First-principles data

We ran r²SCAN+rVV10 shifted to the HSE06 gap on SrCa2BiP [P4/mmm] and found that its long-wavelength index of refraction is 3.50, its ε_∞ is 12.3, its refractive index n (λ = 589 nm) is 3.63, its long-wavelength refractive-index anisotropy is 0.293, its birefringence at 589 nm is 0.231 and its direct-transition absorption onset at α = 1 × 10⁴ cm⁻¹ is 0.49 eV. When Cu2Al2Te3S [C2] is calculated with r²SCAN+rVV10 shifted to the HSE06 gap, the long-wavelength index of refraction is 2.75, the ε_∞ is 7.57, the refractive index n (λ = 589 nm) is 3.04, the long-wavelength refractive-index anisotropy is 0.017, the birefringence at 589 nm is 0.047 and the direct-transition absorption onset at α = 1 × 10⁴ cm⁻¹ is 2.31 eV.